First-principles data

[PBEsol] HgTe (mercury(II) telluride) (P6_3/mmc): unit cell volume (Z = 2) = 134.5 Å³
[PET-OMAD-S (machine-learned potential)] Ag2Nb3S6Te (Amm2): unit cell volume = 456.9 Å³, number of atoms in the cell = 24
[r2SCAN+rVV10] Bi4InSe7 (P-3m1): unit cell volume (12 atoms) = 340.3 Å³
[rSCAN] GeZrO3 (R3m): unit cell volume (hexagonal axes, Z = 3) = 212.9 Å³, volume per atom = 14.19 Å³
[MACE-MPA-0+D3(BJ) (machine-learned potential)] Zn3CdO2S2 (C2): unit cell volume (16 atoms) = 261.8 Å³
[Stillinger-Weber (force field)] CdZn4S5 (R3m): unit cell volume (hexagonal axes) = 621.7 Å³, number of formula units Z = 3
[r2SCAN] CaBe3Zn (I4mm): unit cell volume (10 atoms) = 146.9 Å³, volume per atom = 14.69 Å³
[r2SCAN+SOC] CdZnSe2 (Cm): unit cell volume = 409.5 Å³, number of formula units Z = 4, volume per atom = 25.59 Å³
[r2SCAN] SrSc2O2 (I4/mmm): unit cell volume = 2849 Å³, number of formula units Z = 28
[r2SCAN+rVV10] C32H36FeN4 (P-1): unit cell volume (Z = 1) = 604.4 Å³
[r2SCAN] PbCdZnF6 (P-31c): unit cell volume = 280.1 Å³, number of atoms in the cell = 18
[PBEsol] AgCu2Sn (P-6m2): unit cell volume = 69.11 Å³, number of atoms in the cell = 4